Computed values

| crystal | symmetry | case | theory | result |
|---|---|---|---|---|
| Al5As3S3 | Pmm2 | (010) surface | r2SCAN | surface energy per unit area 0.81 J/m² |
| Ba2ZnGe2OS6 | P-421m | - | r2SCAN | εs 8.4 |
| ScZr3Pd4Pt8 | I4/mmm | spin-orbit: if heavy | the Boltzmann equation for a metal (r2SCAN, scaled by Ziman's formula, with PBEsol's spin-orbit correction) | Ziman resistivity ρe-ph at T = 77 K (r²SCAN plus SOC correction, if any) 1.33 μΩ·cm |
| Fe(110) bonded to AlF3(11−20) | - | - | r2SCAN+rVV10 with HSE06 band edges | n-SBH 3.39 eV |